First-principles data

Crystal  Space group  Theory  Remark  Result
In3 Pt5  Immm  DFT (r2SCAN)  -  magnetic moment 0.00 μB per formula unit
Co3 Ge2 Si1 Ti3  P-6  DFT-PBE  another spin order may be lower  net moment 0.55 μB/formula unit
Co1 La5  C2/m  DFT (r2SCAN)  -  net magnetisation per formula unit 0.00 μ_B
monoclinic perovskite BiScO3  -  DFT (r2SCAN)  -  net magnetic moment 0.00 μB per formula unit
Ga3 Mn2  P4/m  DFT (r2SCAN)  -  magnetic moment 0.00 μB/formula unit
Hf2 O7 Sm2  Fd-3m  DFT (r2SCAN)  4f moments left out  net magnetic moment 0.00 μB/formula unit
Ge1 Pt2 Te1  Pmc21  r²SCAN+rVV10  -  magnetic moment 0.00 μB/formula unit
I3 K1  Pnma  r²SCAN+rVV10  -  total magnetic moment 0.00 μB/formula unit
Rb3 Ta1 Te5  P63/m  r²SCAN+rVV10  -  magnetic moment per formula unit 0.00 μB
Ag1 Au2 Co1  C2/m  DFT-PBEsol  another spin order may be lower  magnetic moment per formula unit 1.72 μB
Ba1 Ir1 O4 Sr1  I4mm  DFT-PBEsol  doubtful  magnetic moment 0.19 μB/formula unit
Co2 Mg1 N1 Ni1  P4/mmm  DFT-PBEsol  another spin order may be lower  net moment per formula unit 1.15 μB
Be1 C2 Li2 O6  C2  PBE0  -  net magnetisation per formula unit 0.00 μ_B
YSb3Se6  Pmn21  DFT (r2SCAN)  -  total magnetic moment 0.00 μB per formula unit
Ga1 Ir1 Ru1 V1  F-43m  r²SCAN+SOC  -  total spin moment per formula unit 1.00 μB
F6 Nb1 V1  R-3  r²SCAN+rVV10  -  net magnetisation per formula unit 4.0 μ_B